{"compound": "MgNiO2", "space_group": "R-3m", "system": "temperature: 300, grain: 20", "method": "Boltzmann equation in the hybrid HSE06", "remark": "without scattering by spins", "average κL at 300 K (HSE06, BTE) [W m⁻¹ K⁻¹]": 23.98, "smallest eigenvalue of κ_lat (HSE06, phonon BTE, T = 300 K) [W m⁻¹ K⁻¹]": 20.83, "ratio of largest to smallest principal lattice thermal conductivity at 300 K from the phonon Boltzmann equation at the HSE06 level": 1.23, "isotropically averaged κph for 20 nm grains at 300 K at the HSE06 level [W m⁻¹ K⁻¹]": 9.3}